First-principles data

* cubic antiperovskite K₃OI, temperature: 300: r2SCAN maximum directional lattice thermal conductivity at 300 K from the Boltzmann transport equation with r2SCAN 0.86 W/m·K, isotropic average of the lattice thermal conductivity tensor at 300 K without isotopic disorder (phonon Boltzmann equation, r2SCAN meta-GGA) 0.87 W/m·K, relative weight of four-phonon processes in the scattering of heat-conducting phonons at 300 K (r2SCAN Boltzmann transport) 25.0 %, Λ at κ_cum/κL = 0.5 (r2SCAN phonon BTE, 300 K) 3.2 nm, κ_lat along the a axis at 300 K from the phonon Boltzmann equation in r2SCAN 0.86 W/m·K, component of the lattice thermal conductivity tensor along b at 300 K (DFT-r2SCAN, BTE) 0.86 W/m·K
* cerium hafnium oxide CeHf₇O₁₆ (space group P1): r2SCAN maximum directional lattice thermal conductivity at 300 K from the Boltzmann transport equation with r2SCAN 6.45 W/m·K
* zinc pyrovanadate (Zn₂V₂O₇) (space group P2₁/c), temperature: 300, grain: 50: r2SCAN maximum directional lattice thermal conductivity at 300 K from the Boltzmann transport equation with r2SCAN 3.51 W/m·K, isotropic average of the lattice thermal conductivity tensor at 300 K without isotopic disorder (phonon Boltzmann equation, r2SCAN meta-GGA) 3.16 W/m·K, relative weight of four-phonon processes in the scattering of heat-conducting phonons at 300 K (r2SCAN Boltzmann transport) 6.1 %, Λ at κ_cum/κL = 0.5 (r2SCAN phonon BTE, 300 K) 30.2 nm, κ_lat along the a axis at 300 K from the phonon Boltzmann equation in r2SCAN 2.97 W/m·K, component of the lattice thermal conductivity tensor along b at 300 K (DFT-r2SCAN, BTE) 3.51 W/m·K
* magnesium niobium oxide MgNb₆O₁₆ (space group P1), temperature: 300: r2SCAN maximum directional lattice thermal conductivity at 300 K from the Boltzmann transport equation with r2SCAN 2.55 W/m·K, isotropic average of the lattice thermal conductivity tensor at 300 K without isotopic disorder (phonon Boltzmann equation, r2SCAN meta-GGA) 2.04 W/m·K, relative weight of four-phonon processes in the scattering of heat-conducting phonons at 300 K (r2SCAN Boltzmann transport) 10.5 %, Λ at κ_cum/κL = 0.5 (r2SCAN phonon BTE, 300 K) 12.4 nm, κ_lat along the a axis at 300 K from the phonon Boltzmann equation in r2SCAN 2.10 W/m·K, component of the lattice thermal conductivity tensor along b at 300 K (DFT-r2SCAN, BTE) 1.94 W/m·K
* thallium zinc gallium oxide TlZn₃GaO₆ (space group R3m): r2SCAN maximum directional lattice thermal conductivity at 300 K from the Boltzmann transport equation with r2SCAN 19.71 W/m·K
* α-Ga₄GeO₈: r2SCAN maximum directional lattice thermal conductivity at 300 K from the Boltzmann transport equation with r2SCAN 22.55 W/m·K
* bismuth oxide Bi₄O₇ (space group P-1): r2SCAN maximum directional lattice thermal conductivity at 300 K from the Boltzmann transport equation with r2SCAN 1.42 W/m·K
* gallium niobate (GaNbO₄) (space group C2/m): r2SCAN maximum directional lattice thermal conductivity at 300 K from the Boltzmann transport equation with r2SCAN 11.04 W/m·K
* Cs3Rb6Tl3Re12Te29Se (space group R3): r2SCAN+rVV10 maximum directional lattice thermal conductivity at 300 K from the Boltzmann transport equation with r2SCAN 0.19 W/m·K
* zinc-blende GaSb (space group F-43m): r2SCAN+rVV10 maximum directional lattice thermal conductivity at 300 K from the Boltzmann transport equation with r2SCAN 37.70 W/m·K
* K7Pd6Se12I (space group R3m), temperature: 300: r2SCAN maximum directional lattice thermal conductivity at 300 K from the Boltzmann transport equation with r2SCAN 0.59 W/m·K, isotropic average of the lattice thermal conductivity tensor at 300 K without isotopic disorder (phonon Boltzmann equation, r2SCAN meta-GGA) 0.58 W/m·K, relative weight of four-phonon processes in the scattering of heat-conducting phonons at 300 K (r2SCAN Boltzmann transport) 12.3 %, Λ at κ_cum/κL = 0.5 (r2SCAN phonon BTE, 300 K) 19.8 nm, κ_lat along the a axis at 300 K from the phonon Boltzmann equation in r2SCAN 0.59 W/m·K, component of the lattice thermal conductivity tensor along b at 300 K (DFT-r2SCAN, BTE) 0.59 W/m·K
* Cu2BeGeTe4 (space group I-4): r2SCAN+rVV10 maximum directional lattice thermal conductivity at 300 K from the Boltzmann transport equation with r2SCAN 12.97 W/m·K
* spinel In₂MnO₄, temperature: 300: r2SCAN (remark: without scattering by spins) maximum directional lattice thermal conductivity at 300 K from the Boltzmann transport equation with r2SCAN 18.60 W/m·K, isotropic average of the lattice thermal conductivity tensor at 300 K without isotopic disorder (phonon Boltzmann equation, r2SCAN meta-GGA) 18.64 W/m·K, κ_lat along the a axis at 300 K from the phonon Boltzmann equation in r2SCAN 18.60 W/m·K, component of the lattice thermal conductivity tensor along b at 300 K (DFT-r2SCAN, BTE) 18.60 W/m·K, κL,c(300 K) from DFT (r2SCAN) + phonon BTE 18.60 W/m·K
* magnesium cadmium arsenide Mg₂CdAs₂ (space group Ibca): r2SCAN maximum directional lattice thermal conductivity at 300 K from the Boltzmann transport equation with r2SCAN 1.86 W/m·K
* lanthanum zirconium oxide La₂ZrO₅ (space group Pnma), temperature: 300: r2SCAN maximum directional lattice thermal conductivity at 300 K from the Boltzmann transport equation with r2SCAN 7.30 W/m·K, isotropic average of the lattice thermal conductivity tensor at 300 K without isotopic disorder (phonon Boltzmann equation, r2SCAN meta-GGA) 4.85 W/m·K, relative weight of four-phonon processes in the scattering of heat-conducting phonons at 300 K (r2SCAN Boltzmann transport) 4.4 %, Λ at κ_cum/κL = 0.5 (r2SCAN phonon BTE, 300 K) 62.9 nm, κ_lat along the a axis at 300 K from the phonon Boltzmann equation in r2SCAN 3.61 W/m·K, component of the lattice thermal conductivity tensor along b at 300 K (DFT-r2SCAN, BTE) 7.30 W/m·K
* HgIrRu₃Sb₉Te₃ (space group R3), temperature: 300: r2SCAN maximum directional lattice thermal conductivity at 300 K from the Boltzmann transport equation with r2SCAN 5.70 W/m·K, isotropic average of the lattice thermal conductivity tensor at 300 K without isotopic disorder (phonon Boltzmann equation, r2SCAN meta-GGA) 5.65 W/m·K, relative weight of four-phonon processes in the scattering of heat-conducting phonons at 300 K (r2SCAN Boltzmann transport) 7.3 %, Λ at κ_cum/κL = 0.5 (r2SCAN phonon BTE, 300 K) 95.8 nm, κ_lat along the a axis at 300 K from the phonon Boltzmann equation in r2SCAN 5.46 W/m·K, component of the lattice thermal conductivity tensor along b at 300 K (DFT-r2SCAN, BTE) 5.46 W/m·K
* Sc4SeS5 (space group C2/m): r2SCAN+rVV10 maximum directional lattice thermal conductivity at 300 K from the Boltzmann transport equation with r2SCAN 8.92 W/m·K
* lithium carbide (Li₂C₂) (space group Immm): r2SCAN maximum directional lattice thermal conductivity at 300 K from the Boltzmann transport equation with r2SCAN 11.59 W/m·K
* NaAcO2 (space group P21/c), temperature: 300: r2SCAN+rVV10 maximum directional lattice thermal conductivity at 300 K from the Boltzmann transport equation with r2SCAN 2.35 W/m·K, isotropic average of the lattice thermal conductivity tensor at 300 K without isotopic disorder (phonon Boltzmann equation, r2SCAN meta-GGA) 1.97 W/m·K, relative weight of four-phonon processes in the scattering of heat-conducting phonons at 300 K (r2SCAN Boltzmann transport) 11.0 %, Λ at κ_cum/κL = 0.5 (r2SCAN phonon BTE, 300 K) 19.2 nm, κ_lat along the a axis at 300 K from the phonon Boltzmann equation in r2SCAN 2.13 W/m·K, component of the lattice thermal conductivity tensor along b at 300 K (DFT-r2SCAN, BTE) 1.61 W/m·K
* wurtzite magnesium sulphide (space group P6₃mc), temperature: 300: r2SCAN maximum directional lattice thermal conductivity at 300 K from the Boltzmann transport equation with r2SCAN 42.14 W/m·K, isotropic average of the lattice thermal conductivity tensor at 300 K without isotopic disorder (phonon Boltzmann equation, r2SCAN meta-GGA) 43.03 W/m·K, relative weight of four-phonon processes in the scattering of heat-conducting phonons at 300 K (r2SCAN Boltzmann transport) 13.8 %, Λ at κ_cum/κL = 0.5 (r2SCAN phonon BTE, 300 K) 69.2 nm, κ_lat along the a axis at 300 K from the phonon Boltzmann equation in r2SCAN 39.85 W/m·K, component of the lattice thermal conductivity tensor along b at 300 K (DFT-r2SCAN, BTE) 39.85 W/m·K
* cesium indium antimonide CsInSb₄ (space group C2), temperature: 300: r2SCAN+rVV10 maximum directional lattice thermal conductivity at 300 K from the Boltzmann transport equation with r2SCAN 1.28 W/m·K, isotropic average of the lattice thermal conductivity tensor at 300 K without isotopic disorder (phonon Boltzmann equation, r2SCAN meta-GGA) 0.84 W/m·K, relative weight of four-phonon processes in the scattering of heat-conducting phonons at 300 K (r2SCAN Boltzmann transport) 11.9 %, Λ at κ_cum/κL = 0.5 (r2SCAN phonon BTE, 300 K) 16.9 nm, κ_lat along the a axis at 300 K from the phonon Boltzmann equation in r2SCAN 1.28 W/m·K, component of the lattice thermal conductivity tensor along b at 300 K (DFT-r2SCAN, BTE) 0.83 W/m·K
* barium zinc oxide Ba₃ZnO₄ (space group R-3c): r2SCAN maximum directional lattice thermal conductivity at 300 K from the Boltzmann transport equation with r2SCAN 1.91 W/m·K
* Ba3Al2Sb4 (space group C2/c), temperature: 300: r2SCAN maximum directional lattice thermal conductivity at 300 K from the Boltzmann transport equation with r2SCAN 1.00 W/m·K, isotropic average of the lattice thermal conductivity tensor at 300 K without isotopic disorder (phonon Boltzmann equation, r2SCAN meta-GGA) 0.85 W/m·K, relative weight of four-phonon processes in the scattering of heat-conducting phonons at 300 K (r2SCAN Boltzmann transport) 10.9 %, Λ at κ_cum/κL = 0.5 (r2SCAN phonon BTE, 300 K) 22.8 nm, κ_lat along the a axis at 300 K from the phonon Boltzmann equation in r2SCAN 0.82 W/m·K, component of the lattice thermal conductivity tensor along b at 300 K (DFT-r2SCAN, BTE) 1.00 W/m·K
* intermetallic Sr₂Sn (space group Pnma), temperature: 300: r2SCAN maximum directional lattice thermal conductivity at 300 K from the Boltzmann transport equation with r2SCAN 1.08 W/m·K, isotropic average of the lattice thermal conductivity tensor at 300 K without isotopic disorder (phonon Boltzmann equation, r2SCAN meta-GGA) 1.06 W/m·K, relative weight of four-phonon processes in the scattering of heat-conducting phonons at 300 K (r2SCAN Boltzmann transport) 8.9 %, Λ at κ_cum/κL = 0.5 (r2SCAN phonon BTE, 300 K) 11.5 nm, κ_lat along the a axis at 300 K from the phonon Boltzmann equation in r2SCAN 1.01 W/m·K, component of the lattice thermal conductivity tensor along b at 300 K (DFT-r2SCAN, BTE) 1.08 W/m·K
* Mo2CrB6P12 (space group P-62m), temperature: 300: r2SCAN maximum directional lattice thermal conductivity at 300 K from the Boltzmann transport equation with r2SCAN 84.83 W/m·K, isotropic average of the lattice thermal conductivity tensor at 300 K without isotopic disorder (phonon Boltzmann equation, r2SCAN meta-GGA) 82.72 W/m·K, relative weight of four-phonon processes in the scattering of heat-conducting phonons at 300 K (r2SCAN Boltzmann transport) 2.4 %, Λ at κ_cum/κL = 0.5 (r2SCAN phonon BTE, 300 K) 196.1 nm, κ_lat along the a axis at 300 K from the phonon Boltzmann equation in r2SCAN 84.83 W/m·K, component of the lattice thermal conductivity tensor along b at 300 K (DFT-r2SCAN, BTE) 84.83 W/m·K
* hexagonal boron nitride: r2SCAN+rVV10 maximum directional lattice thermal conductivity at 300 K from the Boltzmann transport equation with r2SCAN 294.63 W/m·K
* GaAl3Sb4 (space group P-43m), temperature: 300: r2SCAN+rVV10 maximum directional lattice thermal conductivity at 300 K from the Boltzmann transport equation with r2SCAN 40.93 W/m·K, isotropic average of the lattice thermal conductivity tensor at 300 K without isotopic disorder (phonon Boltzmann equation, r2SCAN meta-GGA) 41.82 W/m·K, relative weight of four-phonon processes in the scattering of heat-conducting phonons at 300 K (r2SCAN Boltzmann transport) 17.5 %, Λ at κ_cum/κL = 0.5 (r2SCAN phonon BTE, 300 K) 744.7 nm, κ_lat along the a axis at 300 K from the phonon Boltzmann equation in r2SCAN 40.93 W/m·K, component of the lattice thermal conductivity tensor along b at 300 K (DFT-r2SCAN, BTE) 40.93 W/m·K
* β-NaFeO2-type lithium indium selenide: r2SCAN maximum directional lattice thermal conductivity at 300 K from the Boltzmann transport equation with r2SCAN 6.19 W/m·K
* chalcopyrite zinc silicon nitride, temperature: 300, grain: 20: r2SCAN maximum directional lattice thermal conductivity at 300 K from the Boltzmann transport equation with r2SCAN 57.89 W/m·K, isotropic average of the lattice thermal conductivity tensor at 300 K without isotopic disorder (phonon Boltzmann equation, r2SCAN meta-GGA) 56.75 W/m·K, relative weight of four-phonon processes in the scattering of heat-conducting phonons at 300 K (r2SCAN Boltzmann transport) 3.5 %, Λ at κ_cum/κL = 0.5 (r2SCAN phonon BTE, 300 K) 636.7 nm, κ_lat along the a axis at 300 K from the phonon Boltzmann equation in r2SCAN 52.38 W/m·K, component of the lattice thermal conductivity tensor along b at 300 K (DFT-r2SCAN, BTE) 52.38 W/m·K
* magnesium platinum oxide MgPtO₃ (space group R-3), temperature: 300: r2SCAN maximum directional lattice thermal conductivity at 300 K from the Boltzmann transport equation with r2SCAN 24.73 W/m·K, isotropic average of the lattice thermal conductivity tensor at 300 K without isotopic disorder (phonon Boltzmann equation, r2SCAN meta-GGA) 21.28 W/m·K, relative weight of four-phonon processes in the scattering of heat-conducting phonons at 300 K (r2SCAN Boltzmann transport) 4.3 %, Λ at κ_cum/κL = 0.5 (r2SCAN phonon BTE, 300 K) 73.6 nm, κ_lat along the a axis at 300 K from the phonon Boltzmann equation in r2SCAN 24.73 W/m·K, component of the lattice thermal conductivity tensor along b at 300 K (DFT-r2SCAN, BTE) 24.73 W/m·K
* gallium aluminum arsenide GaAl₄As₅ (space group R3m), temperature: 300: r2SCAN+rVV10 maximum directional lattice thermal conductivity at 300 K from the Boltzmann transport equation with r2SCAN 53.34 W/m·K, isotropic average of the lattice thermal conductivity tensor at 300 K without isotopic disorder (phonon Boltzmann equation, r2SCAN meta-GGA) 45.70 W/m·K, relative weight of four-phonon processes in the scattering of heat-conducting phonons at 300 K (r2SCAN Boltzmann transport) 12.6 %, Λ at κ_cum/κL = 0.5 (r2SCAN phonon BTE, 300 K) 204.9 nm, κ_lat along the a axis at 300 K from the phonon Boltzmann equation in r2SCAN 53.34 W/m·K, component of the lattice thermal conductivity tensor along b at 300 K (DFT-r2SCAN, BTE) 53.34 W/m·K
* Cs2RbBiTe3 (space group P213): r2SCAN+rVV10 maximum directional lattice thermal conductivity at 300 K from the Boltzmann transport equation with r2SCAN 0.22 W/m·K